[r2SCAN] tetragonal TaBa2O4 (space group I4/mmm): mean phonon frequency = 261 cm-1, Debye temperature of the mean phonon frequency = 501 K, widest phonon gap = 29 cm-1, zero point energy = 48.6 meV/atom, isochoric specific heat at 298 K = 0.286 J/(g K)
[r2SCAN] orthorhombic calcium tantalum oxynitride (space group Pmc21): mean phonon frequency (Ca) = 203 cm-1, mean phonon frequency (Ta) = 174 cm-1, mean phonon frequency (O) = 411 cm-1, mean phonon frequency (N) = 523 cm-1
[r2SCAN] cubic stannic selenite (space group Pa-3): mean phonon frequency (Sn) = 207 cm-1, mean phonon frequency (Se) = 250 cm-1, mean phonon frequency (O) = 446 cm-1
[r²SCAN+rVV10] elpasolite Cs2LiYCl6 (space group Fm-3m): mean phonon frequency (Cs) = 55 cm-1, mean phonon frequency (Li) = 219 cm-1, mean phonon frequency (Y) = 160 cm-1, mean phonon frequency (Cl) = 145 cm-1
[r2SCAN] K2C2O4·H2O (space group C2/c): mean phonon frequency (K) = 126 cm-1, mean phonon frequency (H) = 1704 cm-1, mean phonon frequency (C) = 952 cm-1, mean phonon frequency (O) = 446 cm-1
[r2SCAN] Ti3P-type Ta3Si: mean phonon frequency (Ta) = 136 cm-1, mean phonon frequency (Si) = 379 cm-1
[r²SCAN+U] rhombohedral Fe2MgCu3O8 (space group R-3m): mean phonon frequency (Cu) = 236 cm-1, mean phonon frequency (Mg) = 348 cm-1, mean phonon frequency (Fe) = 264 cm-1, mean phonon frequency (O) = 413 cm-1
[r2SCAN] tetragonal AlSr2O3F (space group P4/nmm): mean phonon frequency (Sr) = 156 cm-1, mean phonon frequency (Al) = 432 cm-1, mean phonon frequency (O) = 431 cm-1, mean phonon frequency (F) = 198 cm-1